According to r2SCAN meta-GGA, α-ZnP2 (P43212) has a unit-cell volume of 471.8 Å³, a number of formula units Z of 8 and a volume per atom of 19.66 Å³.
At the MACE-MPA-0 (machine-learned potential) level, orthorhombic Mg₂VO₃ (Immm) shows a unit-cell volume of 123.9 Å³ and a number of formula units Z of 2.
At the EAM (force field) level, tetragonal Fe₆CoPt₅ (P4/mmm) shows a unit-cell volume (Z = 1) of 150.1 Å³.
According to SevenNet-0 (machine-learned potential), HfZrPt2Pd4 (P4/mmm) has a unit-cell volume of 131.3 Å³ and a number of formula units Z of 1.
According to DFT (PBEsol), monoclinic K₅RbAu₂Br₄ (C2) has a unit-cell volume of 872.3 Å³, a number of formula units Z of 2 and a volume per atom of 36.35 Å³.
According to r2SCAN+rVV10, zinc-blende BePo (F4̄3m) has a unit-cell volume (Z = 4) of 199.9 Å³.
At the r2SCAN meta-GGA level, monoclinic Ba₂TiO₄ (C2/m) shows a unit-cell volume of 495.3 Å³ and a number of formula units Z of 4.
According to r2SCAN meta-GGA, orthorhombic V₁₂PtSn₃ (Pmmm) has a unit-cell volume of 240.8 Å³, a number of atoms in the cell of 16 and a volume per atom of 15.05 Å³.